First-principles data

compound	symmetry	theory	volume [Å³ per atom]
CrSiP₂N₆	C2/c, no. 15	r²SCAN	9.5